Crystal & Symmetry & Method & Result \\
\hline
SrAg2InF8 & P-1 & r2SCAN & C44 20.4 GPa; C55 32.4 GPa; C66 16.2 GPa; C14 1.5 GPa; C15 1.1 GPa; C16 4.2 GPa \\
α-cristobalite BeF2 & P41212 & r2SCAN & C11 36.6 GPa; C12 6.4 GPa; C13 -5.6 GPa; C33 24.7 GPa; C44 38.8 GPa; C66 16.2 GPa \\
ordered Hf0.5Ti0.5Te2 & P2/m & r²SCAN+rVV10 & C44 14.9 GPa; C55 14.7 GPa; C66 31.5 GPa; C15 5.2 GPa; C25 -5.0 GPa; C35 0.1 GPa \\
BaCoNb2O8 & P-1 & r²SCAN+U & C45 9.3 GPa; C46 2.4 GPa; C56 -4.8 GPa \\
Y2Pt4AlSi3 & P-4m2 & r2SCAN & C11 230 GPa; C12 94.9 GPa; C13 145 GPa; C33 233 GPa; C44 68.4 GPa; C66 11.6 GPa \\
AuInSe2 & I-42m & r²SCAN+rVV10 & C11 41.4 GPa; C12 38.2 GPa; C13 11.8 GPa; C33 39.6 GPa; C44 3.3 GPa; C66 41.9 GPa \\
Ba2SbS3 & Immm & r²SCAN+rVV10 & C44 26.7 GPa; C55 11.4 GPa; C66 21.3 GPa \\
ZrZn11Al & C2/m & r2SCAN & C46 -1.4 GPa \\
Sc4Cu2AgAl & R-3m & r2SCAN & C11 150 GPa; C12 64.6 GPa; C13 55.1 GPa; C33 155 GPa; C44 38.0 GPa; C14 -17.6 GPa \\
Mn2(BO3)F & Pnma & r²SCAN+U & C11 220 GPa; C12 88.9 GPa; C13 92.4 GPa; C22 159 GPa; C23 71.3 GPa; C33 199 GPa \\
Sr2LaRh9 & R-3m & r2SCAN & C11 202 GPa; C12 111 GPa; C13 92.3 GPa; C33 241 GPa; C44 41.7 GPa; C14 15.4 GPa \\
NbW2Si6 & C222 & r2SCAN & C11 421 GPa; C12 76.5 GPa; C13 120 GPa; C22 445 GPa; C23 113 GPa; C33 488 GPa \\
Mg6Rh5Ga & Immm & r2SCAN & C11 212 GPa; C12 88.8 GPa; C13 54.0 GPa; C22 139 GPa; C23 106 GPa; C33 200 GPa \\
BaNiB2O5 & P1 & r²SCAN+U & C44 42.9 GPa; C55 27.7 GPa; C66 21.6 GPa; C14 11.9 GPa; C15 -8.0 GPa; C16 -1.6 GPa \\
ordered In0.5Ga0.5F3 & R-3 & r2SCAN & C11 63.4 GPa; C12 -13.3 GPa; C13 29.5 GPa; C33 101 GPa; C44 55.6 GPa; C14 -25.7 GPa \\
LiRhF6 & R-3 & r2SCAN & C11 39.7 GPa; C12 1.7 GPa; C13 17.2 GPa; C33 61.6 GPa; C44 22.3 GPa; C14 -6.5 GPa \\
Sr2CoRuSi2 & P-4m2 & r²SCAN+rVV10 & C11 142 GPa; C12 33.9 GPa; C13 17.4 GPa; C33 27.9 GPa; C44 21.6 GPa; C66 66.3 GPa \\
CsHf2Br9 & P2/c & r²SCAN+rVV10 & C44 7.0 GPa; C55 11.7 GPa; C66 7.4 GPa; C15 1.5 GPa; C25 -0.8 GPa; C35 3.3 GPa \\
C20H24Cd2Cl4N2O4 & P-1 & r²SCAN+rVV10 & C11 39.7 GPa; C12 8.4 GPa; C13 3.7 GPa; C22 17.6 GPa; C23 8.4 GPa; C33 16.7 GPa \\
CaRh3Cu2 & P6/mmm & r2SCAN & C11 223 GPa; C12 113 GPa; C13 96.4 GPa; C33 245 GPa; C44 62.7 GPa \\
C14H10F2N2 & P21/c & r²SCAN+rVV10 & C46 4.9 GPa \\
SrZnIn & C2/m & r2SCAN & C46 9.0 GPa \\
nowackiite (Cu6Zn3As4S12) & - & r2SCAN & C11 118 GPa; C12 49.0 GPa; C13 40.4 GPa; C33 127 GPa; C44 28.2 GPa; C14 -7.8 GPa \\
NaNi(SO4)F·2H2O & P2_1/m & r²SCAN+U & C44 22.0 GPa; C55 26.0 GPa; C66 25.9 GPa; C15 -12.8 GPa; C25 -10.3 GPa; C35 -8.6 GPa \\